Calculations on antiperovskite Yb3AlC [Pm-3m, no. 221] with r2SCAN (remark: doubtful: two programs disagree under PBEsol) yield a volume of the conventional unit cell of 121.9 Å³ and a number of formula units Z of 1.
With HSE06+D3, we obtain for B1 strontium monotelluride a volume of the conventional unit cell (Z = 4) of 282.7 Å³.